{"formula": "K2Na2F5", "sg": "C2/m, No. 12", "xc": "DFT-r2SCAN", "field gradient Vzz (K) [×10²¹ V/m²]": 2.45, "field gradient's asymmetry (K)": 0.82, "quadrupole coupling size (K) [MHz]": 3.57, "highest NQR line (K) [MHz]": 1.98, "field gradient Vzz (Na) [×10²¹ V/m²]": -0.62, "field gradient's asymmetry (Na)": 0.36}
{"formula": "CsSb(AsO4)2", "sg": "P-3, No. 147", "xc": "r²SCAN shifted to the HSE06 gap", "refractive index at 589 nm (across c)": 1.70, "refractive index at 589 nm (along c)": 1.75}
{"formula": "Ba3Pt7Al2", "sg": "R-3m, No. 166", "xc": "DFT-r2SCAN", "mean Bader charge (Ba) [e]": 1.26, "mean Bader charge (Pt) [e]": -1.13, "mean Bader charge (Al) [e]": 2.07}
{"formula": "YPd8Ga4", "sg": "I4/mmm, No. 139", "xc": "DFT-r2SCAN", "states at the Fermi level [per eV per atom]": 0.42}
{"formula": "Mg5CdS6", "sg": "C2/m, No. 12", "case": "v_Mg defect, site 4g at 0 0.33 0, in the growth that favours it most", "xc": "r²SCAN with HSE06 band edges", "remark": "further charges may be stable", "formation energy with Fermi level at valence band top (charge +4) [eV]": 0.57, "formation energy with Fermi level at valence band top (charge +2) [eV]": 0.79, "formation energy with Fermi level at valence band top (charge 0) [eV]": 2.39, "formation energy with Fermi level at valence band top (charge -2) [eV]": 3.39}
{"formula": "MgPdPt2O6", "sg": "Cmmm", "case": "Mg on Pd's site, in equilibrium with the phases into which the crystal would decompose", "xc": "r²SCAN with HSE06 band edges", "formation energy with Fermi level at valence band top (charge 0) [eV]": 1.00}
{"formula": "SrMgPd", "sg": "Pnma", "xc": "DFT-r2SCAN", "remark": "metallic, and in good metals electrons carry most of the heat", "electronic thermal conductivity by Wiedemann Franz at 300 K [W/(m K)]": 53, "bulk over shear modulus": 2.17, "longitudinal sound speed [km/s]": 3.86, "transverse sound speed [km/s]": 2.07, "mean sound speed [km/s]": 2.31, "Debye temperature [K]": 235, "minimum lattice thermal conductivity [W/(m K)]": 0.52}
{"formula": "GeSeBr2", "sg": "Pnna", "xc": "r²SCAN+rVV10", "field gradient Vzz (Br) [×10²¹ V/m²]": 55.7, "field gradient's asymmetry (Br)": 0.08, "quadrupole coupling size (Br) [MHz]": 416, "highest NQR line (Br) [MHz]": 208}
{"formula": "Cu3VO4 (copper(I) orthovanadate)", "sg": "I-42m, No. 121", "case": "electron transport", "xc": "HSE06+SOC", "Seebeck coefficient at 600 K (doping 1e+18 per cm³) [μV/K]": -593, "Seebeck coefficient at 600 K (doping 1e+19 per cm³) [μV/K]": -398, "Seebeck coefficient at 600 K (doping 1e+20 per cm³) [μV/K]": -229, "Seebeck coefficient at 600 K (doping 1e+21 per cm³) [μV/K]": -132}
{"formula": "ZrTi2Ni2Pd2As4", "sg": "Pm, No. 6", "xc": "DFT-r2SCAN", "states at the Fermi level per eV per atom of its element (Zr 4d)": 0.26, "states at the Fermi level per eV per atom of its element (Ti 3d)": 0.47, "states at the Fermi level per eV per atom of its element (Ni 3d)": 0.19, "states at the Fermi level per eV per atom of its element (Pd 4d)": 0.087, "states at the Fermi level per eV per atom of its element (As 4s)": 0.005, "states at the Fermi level per eV per atom of its element (As 4p)": 0.072}
{"formula": "K4B10O15(OH)4", "sg": "C2/c, No. 15", "case": "O_i defect", "xc": "r²SCAN with HSE06 band edges", "transition level above valence band (0/-1) [eV]": 2.42, "transition level below conduction band (0/-1) [eV]": 4.59, "transition level above valence band (-1/-2) [eV]": 3.45, "transition level below conduction band (-1/-2) [eV]": 3.56}
{"formula": "Bi4S2TeSeCl4", "sg": "Cm, No. 8", "xc": "PET-OMAD-S+D3(BJ) (machine-learned potential)", "bulk modulus [GPa]": 30}
{"formula": "WSe2/PtSe2 bilayer", "xc": "r²SCAN+rVV10 with HSE06 band edges", "remark": "this method failed a lab check: barrier for holes", "hole barrier from the lower sheet into the upper [eV]": -0.544}
{"formula": "Ba2NiZrS5", "sg": "Cmc21", "xc": "r²SCAN+rVV10", "bulk modulus [GPa]": 50}
{"formula": "Er3NiSi3", "sg": "C2/m, No. 12", "xc": "DFT-r2SCAN", "volume [Å³ per atom]": 19.0}
{"formula": "LiAlH4 (lithium alanate)", "sg": "I41/a, No. 88", "xc": "r²SCAN+rVV10 shifted to the HSE06 gap", "refractive index at 589 nm (across c)": 1.95, "refractive index at 589 nm (along c)": 1.99}